Simulation summary

kesterite Cu2ZnSnSe4 (I-4) by HSE06 → conventional cell volume 375.7 Å³, number of formula units Z 2, volume per atom 23.48 Å³
PdB12S11O54 (P1) by r²SCAN+rVV10 → unit cell volume 829.9 Å³, number of atoms in the cell 78
Ti4CrS4 (I4/m) by optPBE-vdW → unit cell volume (18 atoms) 286.9 Å³
Zr3TaSe8 (P2/m) by GFN1-xTB (tight binding) (remark: doubtful: it relaxed to a cell whose proportions differ from the given one's by over 8%) → unit-cell volume 274.8 Å³, number of formula units Z 1
Ba3Fe2TiO9 (P63mc) by r²SCAN+U → unit cell volume (Z = 2) 391.5 Å³
MnCoRuSn (Pmmm) by HSE06 (remark: doubtful) → volume of the conventional unit cell (4 atoms) 60.18 Å³
ZnC2S4 (P21/c) by r²SCAN+D3(BJ) → unit cell volume 257.9 Å³, number of atoms in the cell 14
BaHgBiH (P4/nmm) by PET-MAD-S 1.6 (machine-learned potential) → unit cell volume (8 atoms) 207.2 Å³
CdBe2Se3 (Cc) by r2SCAN → cell volume V 491.3 Å³, number of atoms in the cell 24
BC8 C by Tersoff (force field) → cell volume V (16 atoms) 86.85 Å³
rhombohedral LiNbO3 (R3c) by PET-OMat-S (machine-learned potential) → unit cell volume (hexagonal axes, 30 atoms) 331.7 Å³
HfTiInAl (P4mm) by PBEsol → cell volume (4 atoms) 73.34 Å³